Ta3Mo5 (space group #5) by PBEsol → unit cell volume (Z = 2) 257.4 Å³
TaW2 (space group #65) by SevenNet-l3i5 (machine-learned potential) → unit cell volume (Z = 4) 199.5 Å³
LuAg2In (space group #139) by r2SCAN → unit cell volume 161.5 Å³, number of formula units Z 2
KAlS2 (space group #15) by HSE06 → unit cell volume 440.8 Å³, number of formula units Z 4, volume per atom 27.55 Å³
Ag2CuIn (space group #25) by r2SCAN → unit cell volume 135.4 Å³, number of formula units Z 2
lutetium sulfide (space group #167) by r2SCAN → unit cell volume (hexagonal axes, 30 atoms) 710.4 Å³
Hf2N3 (space group #206) by r2SCAN → unit cell volume (80 atoms) 1027 Å³
orthorhombic platinum silicide by PBEsol → unit cell volume 119.1 Å³, number of formula units Z 4, volume per atom 14.89 Å³
RbNaNi2RhPtAl2Si2 (space group #25) by r2SCAN+rVV10 → unit cell volume 182.7 Å³, number of formula units Z 1, volume per atom 18.27 Å³
FeCu2Ga4 (space group #139) by PBEsol → unit cell volume 192.2 Å³, number of atoms in the cell 14
BaAu2Ni (space group #166) by HSE06 → unit cell volume (hexagonal axes, Z = 3) 292.3 Å³, volume per atom 24.36 Å³
Hg3Zn5S5Se3 (space group #156) by SOGGA → unit cell volume 357.3 Å³, number of atoms in the cell 16
Au3NbTe4 (space group #111) by PBEsol → unit cell volume 216.3 Å³, number of formula units Z 1
Ag3PdNi (space group P2/m) by HSE06 (remark: doubtful) → unit cell volume (Z = 2) 161.0 Å³, volume per atom 16.10 Å³
cotunnite-type calcium hydride (space group #62) by PW91 → unit cell volume (Z = 4) 141.9 Å³, volume per atom 11.83 Å³
bismuth tantalate (space group #65) by MACE-MPA-0 (machine-learned potential) → unit cell volume (12 atoms) 174.7 Å³
Ca2HFBrCl (space group I212121) by rVV10 → unit cell volume (Z = 4) 448.0 Å³
AlIn2Ga3Sb6 (space group #157) by PBEsol → unit cell volume 366.9 Å³, number of formula units Z 1
CaOF (space group #12) by r2SCAN → unit cell volume 156.7 Å³, number of formula units Z 4
BC8 carbon by SevenNet-l3i5+D3(BJ) (machine-learned potential) → unit cell volume (16 atoms) 88.20 Å³, volume per atom 5.512 Å³
Cs2AgBr (space group #160) by r2SCAN → unit cell volume (hexagonal axes) 618.9 Å³, number of atoms in the cell 12
Li2CdGeSe2Te2 (space group #5) by HSE06 → unit cell volume 441.8 Å³, number of formula units Z 2
C2N2O3 (space group #62) by r2SCAN+D3(BJ) → unit cell volume 386.3 Å³, number of atoms in the cell 28
SnGe4C (space group I-4m2) by WC → unit cell volume 246.5 Å³, number of atoms in the cell 12